We ran r2SCAN on RhPt2B [Pmmn] and found that its free-carrier plasma energy without interband screening is 5.11 eV, its lowest of the three principal unscreened plasma energies is 3.90 eV, its −ε1/ε2 at 633 nm is 0.64, its total solar absorptance of an opaque surface is 32 %, its visible light transmittance of a 10 nm film is 27 % and its hyperbolic spectral bandwidth Δ(ħω) is 0.00 eV.
We ran r²SCAN+rVV10 on LaMnC [P4/nmm] and found that its free-carrier plasma energy without interband screening is 3.22 eV, its lowest of the three principal unscreened plasma energies is 2.44 eV, its energy of the lowest-lying plasmon is 11.38 eV, its −ε1/ε2 at 633 nm is 0.20, its total solar absorptance of an opaque surface is 47 % and its visible light transmittance of a 10 nm film is 34 %.
When Ba2YSe3 [C2/m] is calculated with r²SCAN+rVV10, the free-carrier plasma energy without interband screening is 3.22 eV, the energy of the lowest-lying plasmon is 1.53 eV, the width Δ(ħω) of the transparency band above the plasmon is 1.74 eV, the total solar absorptance of an opaque surface is 65 %, the visible light transmittance of a 10 nm film is 93 % and the hyperbolic spectral bandwidth Δ(ħω) is 0.00 eV.
We ran r2SCAN on La4AgAl3 [P4/mmm] and found that its free-carrier plasma energy without interband screening is 2.89 eV, its lowest of the three principal unscreened plasma energies is 2.75 eV, its energy of the lowest-lying plasmon is 11.73 eV, its −ε1/ε2 at 633 nm is 0.33, its total solar absorptance of an opaque surface is 39 % and its visible light transmittance of a 10 nm film is 21 %.
We ran r2SCAN on CaV2Ir2 [I4/mmm] and found that its free-carrier plasma energy without interband screening is 2.62 eV, its energy of the lowest-lying plasmon is 12.80 eV, its total solar absorptance of an opaque surface is 48 %, its visible light transmittance of a 10 nm film is 27 %, its hyperbolic spectral bandwidth Δ(ħω) is 0.00 eV and its mean imaginary dielectric constant ε₂ due to interband transitions at wavelengths of 800 to 2500 nm is 38.
When La3GaBr3 [Pm-3m] is calculated with r²SCAN+rVV10, the free-carrier plasma energy without interband screening is 2.43 eV, the energy of the lowest-lying plasmon is 11.01 eV, the −ε1/ε2 at 633 nm is 0.02, the total solar absorptance of an opaque surface is 60 %, the visible light transmittance of a 10 nm film is 53 % and the mean imaginary dielectric constant ε₂ due to interband transitions at wavelengths of 800 to 2500 nm is 14.
When Ca4Hg3Sb [I4/mmm] is calculated with r2SCAN, the free-carrier plasma energy without interband screening is 3.77 eV, the energy of the lowest-lying plasmon is 9.31 eV, the −ε1/ε2 at 633 nm is 0.68, the total solar absorptance of an opaque surface is 39 %, the visible light transmittance of a 10 nm film is 34 % and the hyperbolic spectral bandwidth Δ(ħω) is 0.00 eV.
We ran r2SCAN on PtSn4-type IrSn4 and found that its free-carrier plasma energy without interband screening is 4.39 eV, its lowest of the three principal unscreened plasma energies is 3.90 eV, its energy of the lowest-lying plasmon is 15.07 eV, its total solar absorptance of an opaque surface is 40 %, its visible light transmittance of a 10 nm film is 15 % and its hyperbolic spectral bandwidth Δ(ħω) is 0.00 eV.
When Au8Zn2Sb [C2/m] is calculated with r2SCAN, the free-carrier plasma energy without interband screening is 5.77 eV, the lowest of the three principal unscreened plasma energies is 5.71 eV, the −ε1/ε2 at 633 nm is 0.88, the total solar absorptance of an opaque surface is 25 %, the visible light transmittance of a 10 nm film is 22 % and the hyperbolic spectral bandwidth Δ(ħω) is 0.00 eV.
We ran r2SCAN on SrLa2Mg [Immm] and found that its free-carrier plasma energy without interband screening is 2.84 eV, its lowest of the three principal unscreened plasma energies is 2.44 eV, its energy of the lowest-lying plasmon is 9.86 eV, its −ε1/ε2 at 633 nm is 0.62, its total solar absorptance of an opaque surface is 36 % and its visible light transmittance of a 10 nm film is 30 %.
We ran r2SCAN on Ca3Au4Si2 [C2/m] and found that its free-carrier plasma energy without interband screening is 3.83 eV, its lowest of the three principal unscreened plasma energies is 2.19 eV, its energy of the lowest-lying plasmon is 11.92 eV, its −ε1/ε2 at 633 nm is 0.46, its total solar absorptance of an opaque surface is 38 % and its visible light transmittance of a 10 nm film is 33 %.
When Rh2PdGe2 [P4/mbm] is calculated with r2SCAN, the free-carrier plasma energy without interband screening is 4.35 eV, the lowest of the three principal unscreened plasma energies is 3.94 eV, the energy of the lowest-lying plasmon is 21.13 eV, the −ε1/ε2 at 633 nm is 0.18, the total solar absorptance of an opaque surface is 45 % and the visible light transmittance of a 10 nm film is 37 %.
We ran r2SCAN on RbPtSi [Cmce] and found that its free-carrier plasma energy without interband screening is 3.19 eV, its lowest of the three principal unscreened plasma energies is 0.46 eV, its energy of the lowest-lying plasmon is 21.31 eV, its −ε1/ε2 at 633 nm is 0.46, its total solar absorptance of an opaque surface is 52 % and its visible light transmittance of a 10 nm film is 61 %.
When WTeSe [C2/m] is calculated with r²SCAN+rVV10, the free-carrier plasma energy without interband screening is 1.87 eV, the lowest of the three principal unscreened plasma energies is 1.03 eV, the energy of the lowest-lying plasmon is 20.54 eV, the total solar absorptance of an opaque surface is 64 %, the visible light transmittance of a 10 nm film is 45 % and the hyperbolic spectral bandwidth Δ(ħω) is 0.00 eV.
We ran r2SCAN on rock-salt InAs [Fm-3m] and found that its free-carrier plasma energy without interband screening is 6.75 eV, its energy of the lowest-lying plasmon is 1.43 eV, its width Δ(ħω) of the transparency band above the plasmon is 0.00 eV, its total solar absorptance of an opaque surface is 38 %, its visible light transmittance of a 10 nm film is 12 % and its mean imaginary dielectric constant ε₂ due to interband transitions at wavelengths of 800 to 2500 nm is 2.9.
We ran r2SCAN on W6Mo2Cr [Fmmm] and found that its free-carrier plasma energy without interband screening is 6.88 eV, its lowest of the three principal unscreened plasma energies is 6.59 eV, its energy of the lowest-lying plasmon is 10.71 eV, its total solar absorptance of an opaque surface is 37 %, its visible light transmittance of a 10 nm film is 16 % and its hyperbolic spectral bandwidth Δ(ħω) is 0.00 eV.